Calculated properties

HSE06 predicts that MoCr2O6 (P42/mnm, tetragonal) has a volume of the unit cell of 184.0 Å³ and a number of atoms in the cell of 18.
r2SCAN+rVV10 predicts that MoWZrO7 (P21, monoclinic) has a unit cell volume of 939.2 Å³ and a number of atoms in the cell of 80.
PET-OMAD-S (machine-learned potential) gives wurtzite InAs (P63mc) a volume of the unit cell (Z = 2) of 113.1 Å³.
r2SCAN gives AgPt (P-3m1, trigonal) a conventional cell volume of 64.23 Å³ and a number of formula units Z of 2.
HISS gives WTi6O12 (R-3, rhombohedral) a volume of the unit cell (hexagonal axes, 57 atoms) of 600.2 Å³ and a volume per atom of 10.53 Å³.
SevenNet-0 (machine-learned potential) predicts that Ni3Mn3AsP2 (P-6, hexagonal) has a conventional cell volume of 107.5 Å³, a number of formula units Z of 1 and a volume per atom of 11.94 Å³.
HSE06 predicts that Co2Si (Pnma, orthorhombic) has a conventional cell volume of 133.0 Å³ and a number of formula units Z of 4.
r2SCAN predicts that In2Pd2MgBa (P-3m1, trigonal) has a cell volume (Z = 1) of 148.5 Å³.